Calculated properties

r2SCAN+U gives SrCaCoF₇ (No. 62) an occupation n_3d per Co atom of 6.6, a VBM-referenced center of mass of the occupied Co 3d partial DOS of -4.15 eV, an occupation n_2p per F atom of 5.7 and a VBM-referenced center of mass of the occupied F 2p partial DOS of -1.75 eV. DFT-r2SCAN gives Co₉Ge (No. 155) a maximum local magnetic moment of 1.97 μ_B, a magnetic polarization J of 1.63 T, an absolute spin polarisation at the Fermi level of 63 % and an energy of the lowest non-ferromagnetic order relative to the ferromagnetic state of 116 meV per magnetic atom. DFT-r2SCAN gives Cu₂ScO₄ (No. 15) a bulk modulus K of 186 GPa. DFT-HSE06 gives the (100) magnesium orthotitanate surface (No. 91) (terminated by 2 O over 2 Ti, from the bulk band edges) an E_vac − E_CBM of 2.84 eV. DFT-r2SCAN gives Mg₂CuZn₂ (No. 36) a principal EFG component V_zz at the Cu site of 3.35 ×10²¹ V/m², an asymmetry parameter η of the Cu EFG tensor of 0.45, a size of the Cu NMR quadrupolar coupling C_Q of 17.8 MHz and a highest zero-field quadrupole resonance frequency of the Cu nuclei of 9.20 MHz. r2SCAN+rVV10 gives thallium tantalum selenide (No. 217) a phonon contribution to the Helmholtz free energy (T = 50 K) of 14 meV per atom, a phonon contribution to the Helmholtz free energy (T = 100 K) of 3 meV per atom, a phonon contribution to the Helmholtz free energy (T = 200 K) of -35 meV per atom, a phonon contribution to the Helmholtz free energy (T = 298 K) of -85 meV per atom, a phonon contribution to the Helmholtz free energy (T = 600 K) of -281 meV per atom and a phonon contribution to the Helmholtz free energy (T = 1000 K) of -600 meV per atom. DFT-HSE06 predicts that K₂MgBrClI₂ (No. 71) has a formation energy per atom of -1.74 eV atom⁻¹. r2SCAN+rVV10 gives the (001) Hg₃ZnSe₄ surface (No. 121) (another cut of the same face) a surface formation energy of 0.72 J/m^2. r2SCAN+rVV10 with HSE06 band edges predicts that Sb(0001) on Ta3N5(011) (pseudobrookite structure) has an n-SBH of -0.03 eV. DFT-r2SCAN gives NbMnNiIr (No. 47) a computed band gap E_g of 0.00 eV. DFT-r2SCAN gives BaSrNb₄N₈ (No. 162) an elastic shear modulus of 40 GPa and a modulus of elasticity of 104 GPa. r2SCAN+rVV10 predicts that K₂HgReCl₈ (No. 10) has a V/N of 29.2 Å³ per atom. DFT-r2SCAN gives the (101) surface of SrZnAsF (P4/nmm) (ending in As over ZnF, from the bulk band edges) an E_vac − E_CBM of 3.40 eV. DFT-r2SCAN gives Tl3OsF8 (P63mc) a formation energy relative to the convex hull of 40 meV per atom, a cohesive energy of 3.77 eV atom⁻¹, a density of 7.41 g/cc and a ΔE_f with SOC of -1.945 eV atom⁻¹. r2SCAN+rVV10 predicts that Na₂AgPaTe₄ (No. 10) has an average electron effective mass of 11.00 mₑ. DFT-r2SCAN gives Ca₂RhPtSn₄ (No. 38) an average interband dielectric loss factor ε″ over the 800–2500 nm band of 24. DFT-r2SCAN gives Na₆OSe₂ (No. 164) a principal EFG component V_zz at the Na site of -2.27 ×10²¹ V/m², an asymmetry parameter η of the Na EFG tensor of 0.01, a size of the Na NMR quadrupolar coupling C_Q of 5.72 MHz, a highest zero-field quadrupole resonance frequency of the Na nuclei of 2.86 MHz, a principal EFG component V_zz at the O site of 3.69 ×10²¹ V/m² and an asymmetry parameter η of the O EFG tensor of 0.00. DFT-r2SCAN predicts that Mn₅Co₆Ge (No. 71) has an elastic shear modulus of 121 GPa and a modulus of elasticity of 305 GPa. r2SCAN+U gives Na₃V(SO₄)₃ (No. 2) an elastic modulus c24 of 3.3 GPa, an elastic modulus c25 of 0.2 GPa, an elastic modulus c26 of 5.6 GPa, an elastic modulus c34 of 9.4 GPa, an elastic modulus c35 of 5.6 GPa and an elastic modulus c36 of -2.1 GPa. DD-r2SCANH gives strontium carbonate (No. 160) a computed direct gap E_g,dir of 8.668 eV. DFT-r2SCAN predicts that AgCu₃Pd₄O₁₂ (No. 204) has a V/N of 10.3 Å³ per atom. r2SCAN+rVV10 gives PtGeTe4 (C2/m) an elastic modulus c46 of -14.0 GPa. DFT-r2SCAN gives Co6Ni3Ir (P21/m) a size of the spin moment per cobalt atom with spin-orbit interaction included of 1.98 μ_B, a size of the spin moment per nickel atom with spin-orbit interaction included of 0.78 μ_B, a size of the spin moment per iridium atom with spin-orbit interaction included of 0.75 μ_B and a total spin magnetization with SOC of 13.94 μB per formula unit. DFT-r2SCAN predicts that Sc₂GeAs (No. 63) has an average Bader volume of Sc of 11.5 Å³, an average Bader volume of Ge of 26.3 Å³ and an average Bader volume of As of 30.4 Å³. r2SCAN+rVV10 predicts that KNdS₂ (No. 166) has an elastic modulus c11 of 95.3 GPa, an elastic modulus c12 of 26.0 GPa, an elastic modulus c13 of 25.8 GPa, an elastic modulus c33 of 67.5 GPa, an elastic modulus c44 of 28.7 GPa and an elastic modulus c14 of 9.8 GPa. DFT-PBEsol predicts that Ba₂Cd₂Au₄ZnAg (No. 21) has a V/N of 23.7 Å³ per atom. r2SCAN shifted to the HSE06 gap gives Li₄TeS (No. 123) an ordinary-ray index of refraction at a wavelength of 589 nm of 2.15 and a RI at 589 nm (along c) of 2.18. DFT-r2SCAN predicts that Sc2SeO6 (P212121) has a formation energy per atom of -2.43 eV atom⁻¹. r2SCAN with spin–orbit coupling gives hole transport in monoclinic silver thiocyanate a thermoelectric power (TEP) at 300 K with doping of 1e+18 per cubic centimetre of 576 uV/K, a thermoelectric power (TEP) at 300 K with doping of 1e+19 per cubic centimetre of 378 uV/K, a thermoelectric power (TEP) at 300 K with doping of 1e+20 per cubic centimetre of 188 uV/K and a thermoelectric power (TEP) at 300 K with doping of 1e+21 per cubic centimetre of 53 uV/K. DFT-r2SCAN predicts that NiAu₅ (No. 12) has a formation energy per atom of 0.06 eV atom⁻¹. r2SCAN shifted to the HSE06 gap gives CaIn2S4 (Imma) a computed absorption edge offset above E_g of 0.28 eV, a lowest photon energy with direct absorption coefficient α_dir ≥ 10 μm⁻¹ of 3.34 eV, a direct absorption coefficient at 589 nm of 3.6 per μm and an ideal solar cell efficiency for a 0.5 μm thick absorber with direct absorption only of 26.6 %. r2SCAN+rVV10 gives Sr₄Bi₂S (No. 64) a band-gap shift per unit pressure of 70.2 meV/GPa, a computed change in band gap per unit volumetric strain of -2.34 eV, a computed derivative of the smallest direct gap with respect to ln V of -2.34 eV and a B of 33.3 GPa.